compound & symmetry & functional & result \\
\hline
Hg4SeTe3 & Pmm2 & DFT (PBEsol) & volume of the conventional unit cell 264.1 Å³; number of formula units Z 1; volume per atom 33.01 Å³ \\
monoclinic Ca$_{2}$Mn$_{3}$ReO$_{16}$ & Cm & r²SCAN+D3(BJ) & unit cell volume 645.8 Å³; number of atoms in the cell 44 \\
trigonal Ti$_{2}$Ta$_{4}$W$_{3}$ & P$\bar{3}$m1 & DFT (r2SCAN) & volume of the conventional unit cell 152.3 Å³; number of formula units Z 1 \\
tetragonal Ta$_{5}$MoB$_{4}$ & P4/m & DFT (PBE) & unit-cell volume (10 atoms) 124.7 Å³; volume per atom 12.47 Å³ \\